compound  symmetry  case  method  remark  result
Mn2GeSiAs4  I-4, #82  -  SevenNet-l3i5 (machine-learned potential)  not the ground state  elastic stiffness constant C44 18.92 GPa; Γ-point frequency of the computational cell's topmost phonon branch 319.3 cm⁻¹; VRH Poisson's ratio 0.400; vL (polycrystal) 4.357 km/s; polycrystalline transverse sound velocity 1.782 km/s; θD from elastic constants 209.1 K
Mg2Pd2Bi  P4/mbm  -  r2SCAN meta-GGA  -  closest Mg–Pd contact distance 2.75 Å; closest Pd–Bi contact distance 2.93 Å
Cu2PdGa  P4/mmm, #123  -  r2SCAN meta-GGA  -  volume 13.0 Å³ per atom
La2Ga2Sn  Cmcm, #63  -  r2SCAN meta-GGA  -  bulk modulus K 64 GPa
V3PtC  Pm-3m, #221  -  r2SCAN meta-GGA  -  λ_dip (reflectance) 510 nm; reflectivity at the dip wavelength 50 %
BaLaCuTe2Se  Cmcm, #63  -  r2SCAN+rVV10  -  me* (DOS) 0.57 m_0; effective density of states in the conduction band at 300 K 1.1e+19 cm^-3; energy offset of the second conduction band from the first 0.45 eV; mh* 0.78 m_0; hole DOS mass mdh 0.91 m_0; effective density of states in the valence band at 300 K 2.2e+19 cm^-3
Cr2(PO4)(P2O7)  C2/c, #15  -  r2SCAN+U  -  first moment of the normalized phonon density of states 513 cm⁻¹; ΘD from the first moment of the phonon DOS 983 K; largest phonon band gap 125 cm⁻¹; ZPE 95.3 meV/atom; constant-volume specific heat (Cv, 298 K) 0.676 J/(g K)
Pb2ZrTiO6  R3m  Pb vacancy, site 3a at 0 0 0, in the growth that favours it most  r2SCAN with HSE06 band edges  further charges may be stable  midgap formation energy 0.17 eV